Simulation summary

GaAs
functional: r²SCAN
unit cell volume (Z = 4): 182.2 Å³
volume per atom: 22.78 Å³

Ba2HfZrF12 (#21)
functional: r²SCAN
unit cell volume: 474.0 Å³
number of formula units Z: 2
volume per atom: 14.81 Å³

delafossite LaCuO2
functional: PBEsol+D3(BJ)-ATM
unit cell volume (hexagonal axes, Z = 3): 208.6 Å³

CsTl2TaSe4 (#121)
functional: r2SCAN+rVV10
unit cell volume: 533.8 Å³
number of atoms in the cell: 16